Li4Zn(NH2)6 (space group C2221) was studied in r2SCAN, where its rms displacement at 298 K (N, a) equals 0.134 Å, its rms displacement at 298 K (N, b) equals 0.122 Å, its rms displacement at 298 K (N, c) equals 0.132 Å, its rms displacement at 298 K (H, a) equals 0.212 Å, its rms displacement at 298 K (H, b) equals 0.213 Å and its rms displacement at 298 K (H, c) equals 0.211 Å.
C2H18MnN2O12S2 (space group P-1) was studied in r2SCAN+U+rVV10, where its magnetisation equals 0.19 T.
Within r2SCAN, Ca4Au5Si2 (space group P2/m) is found to have a states at the Fermi level per eV per atom of its element (Ca 3d) of 0.30, a states at the Fermi level per eV per atom of its element (Au 5d) of 0.064 and a states at the Fermi level per eV per atom of its element (Si 3p) of 0.46.
Within r2SCAN, Cs4K3NaF8 (space group R-3m) is found to have a quadrupole coupling size (Na) of 1.22 MHz and a highest NQR line (Na) of 0.608 MHz.
AlPSe2S2 (space group P222) was studied in r2SCAN+rVV10 and r2SCAN, where its strongest infrared line equals 363 cm-1, its strongest infrared line's intensity equals 623 km/mol, its total infrared intensity equals 1743 km/mol and its highest polar longitudinal frequency equals 591 cm-1.
CaMg4Pd5 (space group P4/mmm) was studied in r2SCAN, where its volume equals 16.8 Å³ per atom.
Within r2SCAN, Zr6PtCd (space group F4132) is found to have a formation energy of -0.35 eV per atom.
Y2ZnSb4 (space group P-4m2) was studied in PET-OMAD-S (machine-learned potential), where its lowest optical phonon at the zone centre (negative if imaginary) equals 62.19 cm⁻¹.